DFT results

MgY3C (Pm-3m), uniaxial strain ∥ [110]: +1%
functional: DFT-HSE06
lowest zone-center optical phonon frequency (negative if imaginary): 109.4 cm-1

La3Mg3Al8 (Immm)
functional: DFT-r2SCAN
ρλ product along the least favorable axis: 50.2 ×10⁻¹⁶ Ω m²

La2Ni7Al12 (P-6)
functional: DFT-r2SCAN
shear modulus of elasticity: 53.4 GPa
modulus of elasticity: 139 GPa
Poisson's coefficient ν: 0.30
D_calc: 5.22 g cm⁻³
B: 119 GPa
universal elastic anisotropy (AU): 0.50

palladium pyrophosphate (C2/c)
functional: GW (G₀W₀@HSE06)
computed energy band gap: 4.28 eV

K2GaH5 (P4/mmm)
functional: DFT-HSE06
remark: without LO-TO splitting
highest Γ-point phonon frequency: 1476 cm-1

Ni2Pt2Al (C2/m)
functional: DFT-HSE06
average volume per atom: 13.0 Å³/atom

ScNb4C4N (P3m1)
functional: DFT-r2SCAN
superconducting gap variation across the Fermi surface (r2SCAN, SOC-corrected where applicable): 30 %
r2SCAN London penetration depth λL in the clean limit, including any SOC correction: 93 nm
r2SCAN superconducting coherence length in the clean limit, including any spin-orbit correction: 13 nm
product λ⟨ω²⟩ of EPC constant and mean square phonon frequency in r2SCAN, with any SOC correction: 1449 meV²
Allen-Dynes logarithmic average frequency ωln (r2SCAN, any SOC correction included): 28.1 meV

V2RhC (P6_3/mmc)
functional: DFT-r2SCAN
shear modulus of elasticity: 112 GPa
modulus of elasticity: 294 GPa

LaPt4Si (Cmcm)
functional: DFT-r2SCAN
interband contribution to ε2 at 0.5 eV: 43
interband contribution to ε2 at 0.75 eV: 49
interband contribution to ε2 at 1 eV: 44
interband contribution to ε2 at 1.25 eV: 34
interband contribution to ε2 at 1.5 eV: 27
interband contribution to ε2 at 2 eV: 23

(110)-oriented AuCu3-type YSn3 surface (Pm-3m), outermost layer a half layer of Sn, subsurface YSn
functional: DFT-r2SCAN
mean of the two principal surface stresses (tension positive): 1.3 N/m

TlBa6Lu2Ta3O18 (P-3), (0001) surface
functional: DFT-r2SCAN
surface energy: 1.26 J/m2

ThOS(001) on top of SiC(110) (F-43m)
functional: r2SCAN+rVV10
work of interfacial separation: 0.905 J/m2
closest atomic contact across the interface: 1.82 Å
potential step due to the interface dipole: -0.681 eV

Y/InP(001) contact
functional: DFT-r2SCAN
γ_int: -4.04 J/m2

BaNd2PdO5 (P4/mbm)
functional: DFT-r2SCAN
me* (DOS): 9.0 mₑ
effective density of states for electrons at T = 300 K: 6.7e+20 cm⁻³
ΔE to next CB: 0.00 eV
valence-band hole effective mass: 3.9 mₑ
hole density-of-states effective mass: 10 mₑ
effective density of states at the valence band edge at 300 K: 8.3e+20 cm⁻³

Sr2(SeO4)F2 (C2/c), holes
functional: r2SCAN + SOC
S (600 K, doping 1e+18 cm⁻³): 727 μV/K
S (600 K, doping 1e+19 cm⁻³): 529 μV/K
S (600 K, doping 1e+20 cm⁻³): 331 μV/K
S (600 K, doping 1e+21 cm⁻³): 133 μV/K

CaZn3O4 (Cm), O(i) center
functional: DFT-HSE06
E(+/0) - E_VBM: 0.84 eV
E_CBM - E(+/0): 2.18 eV
E(0/2-) - E_VBM: 2.53 eV
E_CBM - E(0/2-): 0.50 eV

MnIn2SnO6 (R3)
functional: DFT-HSE06
computed energy band gap: 1.66 eV

LaCOB (Cm)
functional: DFT-r2SCAN
shear modulus of elasticity: 41.3 GPa
modulus of elasticity: 109 GPa
Poisson's coefficient ν: 0.32
D_calc: 3.51 g cm⁻³
B: 102 GPa
universal elastic anisotropy (AU): 0.21

ZrIrSi (Pnma)
functional: PET-OMAD-S (machine-learned potential)
remark: without LO-TO splitting
highest Γ-point phonon frequency: 392 cm-1

Lu2ScAlO6 (C2/m)
functional: DFT-PBEsol
computed lowest direct bandgap: 3.849 eV

Fr2KYF6 (Fm-3m)
functional: r2SCAN + SOC
valence-band spin-splitting energy: 0.00 meV
spin-splitting coefficient αVB: 0.00 eV Å
CB spin splitting: 0.00 meV
spin-splitting strength α in the conduction band: 0.00 eV Å

CsBiNb2O7 (Pmc2_1), 300 K
functional: DFT-r2SCAN
κph: 1.9 W/m-K
isotopically pure lattice thermal conductivity: 1.9 W/m-K
κph with boundary scattering for 100 nm grains: 1.5 W/m-K
phonon thermal diffusivity Dph: 0.88 mm²/s
volumetric heat capacity at constant volume: 2.12 MJ/(m³ K)
heat-capacity-weighted anharmonic linewidth-to-frequency ratio in percent: 4.2

TlNbOBr4 (C2), applied [010]–[100] shear of +3.6%
functional: r2SCAN+rVV10
total energy per atom referenced to zero strain: 1.308 meV atom⁻¹
τ_shear: 0.430 GPa

beta-silicon carbide, Sc(Si) center
functional: r2SCAN with HSE06 band edges
remark: further charges may be stable
E(0/-) - E_VBM: 0.69 eV
E_CBM - E(0/-): 1.54 eV
measured: SiC (6H, P63mc): defect level above the valence band = 0.24 eV (for Sc, acceptor, thermal ionisation); SiC (phase not stated): defect level above the valence band = 0.5 eV (for Sc, acceptor, thermal activation energy at low concentration)

SrYScTe4 (P2/m)
functional: r2SCAN+rVV10 and r2SCAN
αe: 1.11
electron polaron stabilization energy: 28 meV
electron polaron effective mass: 0.58 mₑ
Fröhlich coupling constant α for holes: 0.904
binding energy of the hole polaron: 22 meV
m* (hole polaron): 0.37 mₑ

C14H11EuN2O11 (P-1)
functional: r2SCAN+rVV10
occupation n_2p per N atom: 3.4
occupied N 2p band center relative to the valence band maximum: -3.67 eV
occupation n_1s per H atom: 0.5
occupied H 1s band center relative to the valence band maximum: -6.27 eV
occupation n_5d per Eu atom: 1.2
occupied Eu 5d band center relative to the valence band maximum: -3.45 eV

amorphous Y83Si17 oxide
functional: r2SCAN+rVV10
remark: a learned potential made the glass
electronic dielectric constant: 3.65
total static dielectric constant: 17.0

Ca2C2At (C2/c)
functional: DFT-r2SCAN
reflectivity at 450 nm: 13 %
reflectivity at 550 nm: 14 %
reflectivity at 633 nm: 11 %
reflectivity at 650 nm: 11 %

cubic Laves phase NpRu2
functional: SOGGA11
DOS near EF (about ±0.2 eV): 2.380 states/eV per atom
spin polarization around the Fermi energy: 42.40 %
max. atomic spin moment ms: 2.925 μ_B

(210)-oriented Ta5Mn3 surface (P-4m2)
functional: DFT-r2SCAN
surface energy: 2.48 J/m2

Li2Se2O7 (Pnma)
functional: DFT-r2SCAN
formation energy relative to the convex hull: 17 meV atom⁻¹
atomization energy per atom: 3.73 eV/atom
D_calc: 3.19 g cm⁻³

SrMnN2 (P21/c)
functional: DFT-r2SCAN
me* (DOS): 3.0 mₑ
effective density of states for electrons at T = 300 K: 1.3e+20 cm⁻³
energy difference from the first conduction band to the next with the same spin: 0.22 eV
valence-band hole effective mass: 1.5 mₑ
hole density-of-states effective mass: 6.1 mₑ
effective density of states at the valence band edge at 300 K: 3.8e+20 cm⁻³